Computed values

Y4AgAuMg2 (P4/nmm, tetragonal), 2:2 superlattice by r2SCAN → N(E) within ~0.4 eV of EF 0.819 states/eV per atom
Bi2ZnVO6 (Cm) by r2SCAN+U → electron effective mass me* along the b direction 0.36 mₑ, electron m* at 4° relative to the a axis 0.38 mₑ, electron effective mass in a direction tilted 4 degrees from the perpendicular to the ab plane 0.42 mₑ